First-principles data

According to r2SCAN, GaTaF6 (space group #225) has a net magnetic moment μ of 0.0 μ_B/atom.
According to r2SCAN+U+rVV10, MnNbBr6 (space group R-3) (remark: the magnetic order is undecided) has a net magnetic moment μ of 0.0 μ_B/atom.
At the r2SCAN+D4 level, bismuth(I) chloride (space group #12) shows a net magnetic moment μ of 0.0 μ_B/atom.
According to r2SCAN, Sc2HfN (space group #194) has a net magnetic moment μ of 0.0 μ_B/atom.
According to r2SCAN+rVV10, TlAg2CuTe2 (space group #2) has a net magnetic moment μ of 0.0 μ_B/atom.
At the HSE06 level, TlYbF3 (space group #221) shows a net magnetic moment μ of 0.0 μ_B/atom.
According to HSE06, titanium(IV) oxide (space group #180) has a net magnetic moment μ of 0.0 μ_B/atom.
According to HSE06, CsInTe2 (space group #140) has a net magnetic moment μ of 0.0 μ_B/atom.
At the HSE06+D3 level, C6H6N4 (space group #2) shows a net magnetic moment μ of 0.0 μ_B/atom.
According to r2SCAN, indium(III) tungstate (space group #13) has a net magnetic moment μ of 0.0 μ_B/atom.
At the PBEsol level, V2TaMoS8 (space group P-6m2) (+2.25% biaxial strain in the (0001) plane, other dimensions held) shows a net magnetic moment μ of 0.1 μ_B/atom.
At the PBE level, K2HfSe3 (space group #63) shows a net magnetic moment μ of 0.0 μ_B/atom.